Calculated properties

CuW0.875Mo0.125O4 [#2], random solid solution by r²SCAN → site-averaged size of the atomic-sphere spin moment on copper 0.68 μB, site-averaged size of the atomic-sphere spin moment on oxygen 0.05 μB
Si(S0.75Se0.25)2 [#72], random solid solution by r²SCAN+rVV10 → alloy formation energy relative to the end members 3.2 meV atom⁻¹, mixing enthalpy interaction parameter 0.025 eV per shared site, density 2.52 g/cc, excess volume relative to Vegard's law 0.6 %